First-principles data

r2SCAN gives Al3PAs2 in I-4m2 (-0.8% biaxial strain in the (110) plane) a softest optical mode frequency at q = 0 (negative if unstable) of 99.66 cm-1, an average lattice thermal conductivity at 300 K of 57.73 W/m·K, a κph(300 K) perpendicular to the c axis of 64.26 W/m·K and an average lattice thermal conductivity of the isotopically pure crystal at 300 K of 57.73 W/m·K. PBEsol gives CdZn2SeTeS in Cm a ρ_calc of 5.372 g/cc, a mean nearest-neighbour (NN) spacing of 2.451 Å, an a of 21.50 Å, a cell length b of 4.120 Å, a c-axis lattice parameter of 7.121 Å and a conventional unit cell angle β of 109.2 degrees.